Calculated properties

Formula	Space group	Theory	Result
RhY3K3O8	R-3m	r2SCAN meta-GGA	energy above the convex hull 60 meV per atom; cohesive energy of the solid 5.44 eV atom⁻¹; ρ_calc 4.22 g/cm3
Pt3Ca2O8	R-3m	r2SCAN meta-GGA	energy above the convex hull 0.0 meV per atom; cohesive energy of the solid 4.92 eV atom⁻¹; ρ_calc 7.67 g/cm3; formation energy with SOC -1.564 eV atom⁻¹